r2SCAN+rVV10 predicts that BaDy₂Te₄ (Pnma) has an a-axis hole effective mass of 0.24 m₀, a hole mass parallel to the c-axis of 0.91 m₀ and a m*h,b of 1.6 m₀.
r2SCAN+rVV10 gives C14H11F6N2OP (P-1) a hole effective mass at 10° from the a axis of 1.6 m₀, an effective hole mass along a direction tilted 10° from the normal to the a–b plane of 7.7 m₀ and a hole mass 14° off the (010) normal of 36 m₀.
r2SCAN+rVV10 predicts that Rb3Ca2PaSe6 (C2/m) has a hole effective mass at 8° from the a axis of 2.8 m₀, a m*h,b of 3.2 m₀ and an effective hole mass along a direction tilted 8° from the normal to the a–b plane of 7.7 m₀.
r2SCAN+rVV10 gives YbSnBr₄ (P2/m) a m*h,b of 15 m₀.
DFT (r2SCAN) predicts that RbY₂CuS₄ (Cmcm) has an a-axis hole effective mass of 0.49 m₀, a hole mass parallel to the c-axis of 1.7 m₀ and a m*h,b of 5.8 m₀.
r2SCAN+rVV10 gives K₂BeSnSe₄ (I-4) an effective mass of holes in the a–b plane of 1.0 m₀ and a hole mass parallel to the c-axis of 0.43 m₀.
DFT (r2SCAN) predicts that tetragonal ZrOS has an effective mass of holes in the a–b plane of 0.47 m₀ and a hole mass parallel to the c-axis of 1.1 m₀.
DFT (r2SCAN) predicts that monoclinic K₃Fe(CN)₆ (P2₁/c) has a hole effective mass at 7° from the a axis of 15 m₀, a m*h,b of 38 m₀ and an effective hole mass along a direction tilted 7° from the normal to the a–b plane of 41 m₀.
r2SCAN+rVV10 gives C₁₁H₂₁N₂O₅P (P2₁) a m*h,b of 14 m₀ and a valence-band hole effective mass at an angle of 9° to the reciprocal axis a* of 21 m₀.
r2SCAN+rVV10 predicts that Cs₂UO₂Br₄ (P2₁/c) has a m*h,b of 4.8 m₀, an effective hole mass along a direction tilted 5° from the normal to the a–b plane of 7.4 m₀ and a hole effective mass at 5° from the a axis of 20 m₀.
r2SCAN+rVV10 gives C28H20Br2HgN8O2 (P-1) an a-axis hole effective mass of 1.1 m₀.
r2SCAN+rVV10 gives Li₃PaI₂Cl₆ (C2/m) a hole effective mass at 2° from the a axis of 2.8 m₀, a m*h,b of 13 m₀ and an effective hole mass along a direction tilted 2° from the normal to the a–b plane of 37 m₀.